Simulation summary

crystal, symmetry, theory, remark, net magnetic moment [μB/formula unit]
Fe14GaAl, Cmmm, r²SCAN, -, 35.95
CaMg9Si10As20, P21, r²SCAN, -, 0.00
orthorhombic PuAl4, Imma, r²SCAN+SOC, not the ground state, 5.18
cubic Mg15MnSe16, Im-3m, r²SCAN, the magnetic order is undecided, 5.00
cubic AgCo5S8, F-43m, r²SCAN, -, 2.00
TiReSe4, P-6m2, r²SCAN+rVV10, another spin order may be lower, 0.82
monoclinic Ca8SnGe2, C2/m, r²SCAN, -, 1.27
orthorhombic HfZrAlSi, Amm2, PBEsol, -, 0.00
tetragonal Ti3SeS, P4/nmm, r²SCAN+D4, -, 0.00
tetragonal GdCo2B2, I4/mmm, HISS, -, 6.96
cubic Ag6PbBr8, Fm-3m, r²SCAN+rVV10, -, 0.00
orthorhombic MgRh3, Imm2, revTPSS, -, 0.00
Th2O3Te, P4/nmm, r²SCAN+rVV10, -, 0.00
Ag2Al2SeS3, C2, r²SCAN+rVV10, -, 0.00
tetragonal Ba2Fe2OSe2Br2, I4/mmm, LDA, another spin order may be lower, 7.85
trigonal W2MoVTe8, P3m1, MS0, another spin order may be lower, 1.00
tetragonal Mn6InZnN2, P4/mmm, LDA, doubtful; another spin order may be lower, 6.00
TaVO4, I41md, r²SCAN+rVV10, -, 2.00
tetragonal CoPd6Si, P4/mmm, LDA, -, 0.00
rhombohedral lanthanum iron oxide, R-3c, r²SCAN, other calculations of this phase find no net moment, 4.94
trigonal VMo2TaSe8, P3m1, HSEsol, another spin order may be lower, 1.51
trigonal YZr5C2N, P3m1, r²SCAN, -, 0.00
tetragonal In2AsSe, P4/mmm, PBEsol, -, 0.00
trigonal YbAl2C2, P-3m1, r²SCAN, -, 0.13